Task: estimate the r2SCAN result for Sc<sub>3</sub>Ni<sub>2</sub>In intermetallic (P4/mmm).
Answer: formation energy relative to the convex hull 22 meV atom⁻¹, atomization energy per atom 4.46 eV per atom, density of states at the Fermi energy 0.61 per eV per atom, γ<sub>band</sub> 8.64 mJ/(mol K²) and volumetric mass density 5.69 g/cm3